First-principles data

| Crystal | Space group | Theory | Smallest titanium–titanium separation d<sub>min</sub> [angstrom] | Distance between the nearest titanium and zinc atoms [angstrom] | Distance between the nearest titanium and antimony atoms [angstrom] |
|---|---|---|---|---|---|
| Ti12Zn3Sb | Pmmm | DFT (r2SCAN) | 2.48 | 2.81 | 2.87 |